| Compound | Symmetry | Theory | Result |
|---|---|---|---|
| Ni2Pd7 | Fmmm | PBEsol+DMFT | largest lasting moment of a d shell in the paramagnet 0.788 μB; largest instantaneous moment of a d shell 1.058 μB |
| Mn3ZnGe2 | P6/mmm | PBEsol+DMFT | largest lasting moment of a d shell in the paramagnet 1.784 μB; largest instantaneous moment of a d shell 2.522 μB; mass enhancement of the quasiparticles 4.282 |